First-principles data

| compound | symmetry | system | theory | result |
|---|---|---|---|---|
| Te2Se | P63mc | - | r2SCAN with independent particles and HSE06's gap | polarization-dependent absorption edge shift 0.10 eV; IPA optical dielectric constant 37.98; theoretical maximum solar cell efficiency for a film 500 nm thick 17.2 %; abs. coeff. (589 nm) 124.08 per μm |
| CuMnO2 | C2/m | - | r2SCAN+U with independent particles and r2SCAN+U's gap | polarization-dependent absorption edge shift 0.16 eV; IPA optical dielectric constant 6.84; abs. coeff. (589 nm) 12.54 per μm; theoretical maximum solar cell efficiency for a film 30 nm thick 10.2 % |
| CdOHCl | #160 | gap: HSE06, wavelength: 589, thickness: 500 | r2SCAN+rVV10 with independent particles and HSE06's gap | polarization-dependent absorption edge shift 0.66 eV; abs. coeff. (589 nm) 0.00 per μm; theoretical maximum solar cell efficiency for a film 500 nm thick 0.0 %; IPA optical dielectric constant 3.34; Abbe coefficient 37.6 |
| Rh₇Cr₁₂AlO₄₈ | #1 | - | r2SCAN+U with independent particles and r2SCAN+U's gap | polarization-dependent absorption edge shift 0.07 eV; IPA optical dielectric constant 9.19; abs. coeff. (589 nm) 35.23 per μm; theoretical maximum solar cell efficiency for a film 30 nm thick 16.8 % |
| CaSrSi₂F₁₂ | #166 | gap: G0W0, wavelength: 157, thickness: 500 | r2SCAN with independent particles and G0W0's gap | polarization-dependent absorption edge shift 0.27 eV; abs. coeff. (157 nm) 0.00 per μm; theoretical maximum solar cell efficiency for a film 500 nm thick 0.0 %; IPA optical dielectric constant 1.95; Abbe coefficient 194.6 |
| Sn₃Zn₂Te₅ | #160 | - | r2SCAN with independent particles and HSE06's gap | polarization-dependent absorption edge shift 0.21 eV; IPA optical dielectric constant 17.68; theoretical maximum solar cell efficiency for a film 30 nm thick 9.9 %; abs. coeff. (589 nm) 54.92 per μm |